Sc3Mg4Al (space group Immm) | r2SCAN | magnetic moment: 0.00 μB/formula unit
BaFeSbSe4 (space group P21/c) | r2SCAN | magnetic moment: 0.00 μB/formula unit
trigonal TlAs (space group P3̄m1) | r2SCAN+rVV10 | magnetic moment: 0.00 μB/formula unit
orthorhombic Cs₂S₂ (space group Immm) | r2SCAN | magnetic moment: 0.00 μB/formula unit
rhombohedral GeS (space group R3̄) | r2SCAN+rVV10 | magnetic moment: 0.00 μB/formula unit
L21 HfCo₂Ga | r2SCAN (remark: other calculations of this phase find no net moment) | magnetic moment: 1.01 μB/formula unit
rhombohedral MnPt₃O₈ (space group R3̄m) | vdW-DF-C09 (remark: other calculations of this phase find no net moment) | magnetic moment: 3.0 μB/formula unit
orthorhombic SiC (space group Pbam) | r2SCAN | magnetic moment: 0.00 μB/formula unit
trigonal AgY₂PSe₂ (space group P3̄m1) | r2SCAN | magnetic moment: 0.00 μB/formula unit
Nb2CS2 (space group Cmmm) | r2SCAN | magnetic moment: 0.00 μB/formula unit
orthorhombic LuFeO₃ (space group Pnma) | r2SCAN+U | magnetic moment: 0.00 μB/formula unit
VSn2PtS8 (space group P-3m1) | HSE06 (remark: another spin order may be lower) | magnetic moment: 1.00 μB/formula unit
orthorhombic Bi₂PtAuO₇ (space group Imma) | r2SCAN (remark: the magnetic order is undecided) | magnetic moment: 1.00 μB/formula unit
NaOCN (space group R3m) | HSE06 | magnetic moment: 0.00 μB/formula unit
tetragonal Zr₄TiAgIn₂ (space group I4/mcm) | r2SCAN (remark: the magnetic order is undecided) | magnetic moment: 4.25 μB/formula unit
tetragonal Rb₂TlPuO₆ (space group I4/mmm) | r2SCAN | magnetic moment: 0.00 μB/formula unit
monoclinic Li₄PbO₄ (space group C2) | r2SCAN | magnetic moment: 0.00 μB/formula unit
Heusler Mn₂VAl | PBEsol | magnetic moment: 1.98 μB/formula unit
Li2NbMoO6 (space group R3) | r2SCAN (remark: the magnetic order is undecided) | magnetic moment: 1.0 μB/formula unit
Fr4PuO5 (space group I4) | r2SCAN+U | magnetic moment: 0.00 μB/formula unit
orthorhombic TlPO₃ (space group C222₁) | r2SCAN+rVV10 | magnetic moment: 0.00 μB/formula unit
monoclinic FeGeO₃ (space group C2/c) | r2SCAN+U | magnetic moment: 0.00 μB/formula unit
monoclinic Fr₃NpCl₆ (space group C2/m) | r2SCAN+rVV10 | magnetic moment: 4.0 μB/formula unit
VSnS4 (space group P-3m1) | r2SCAN+rVV10 (remark: another spin order may be lower) | magnetic moment: 1.00 μB/formula unit
trigonal Hf₂HgPbN (space group P3m1) | r2SCAN | magnetic moment: 0.00 μB/formula unit
monoclinic RaCeN₂ (space group Cm) | r2SCANh | magnetic moment: 0.00 μB/formula unit
tetragonal WCrSe₆ (space group P4/nmm) | vdW-DF-C09 (remark: another spin order may be lower) | magnetic moment: 0.83 μB/formula unit
tetragonal Na₄InBr₅ (space group I4/m) | vdW-DF-cx | magnetic moment: 0.00 μB/formula unit
rhombohedral BaOsF₆ (space group R3̄m) | HSE06 (remark: another spin order may be lower) | magnetic moment: 2.0 μB/formula unit
tetragonal Rh₄Ir₅ (space group I4/mmm) | r2SCAN | magnetic moment: 0.00 μB/formula unit
tetragonal CoNi₄Ag₃ (space group P4mm) | v2-sregTM (remark: another spin order may be lower) | magnetic moment: 4.08 μB/formula unit
monoclinic Mg₂P₃I (space group C2/c) | r2SCANh | magnetic moment: 0.00 μB/formula unit